Calculated properties

Task: estimate the DFT-r2SCAN result for the (100) surface of CuMo3S4 (P-1) (ending in S over Cu).
Answer: outer atoms move out from slab middle (S) 0.19 Å

Task: estimate the DFT-r2SCAN result for the (101) surface of Al8O5(BO4)(BO3)3 (C2/m) (ending in 2 O over O, half a plane of Al2O2B4, Al and 2 O).
Answer: outer atoms move out from slab middle (O) -0.03 Å

Task: estimate the r²SCAN+rVV10 result for the In₂SnBi₂(113) surface (C2/m) (outermost layer SnBi, subsurface In).
Answer: outer atoms move out from slab middle (Sn) -0.26 Å and outer atoms move out from slab middle (Bi) -0.28 Å

Q: What does r²SCAN+rVV10 give for the Ba₂ZnS₃(101) surface (Pnma) (outermost layer half a plane of Zn, subsurface 2 S)?
A: The outer atoms move out from slab middle (Zn) is -0.51 Å.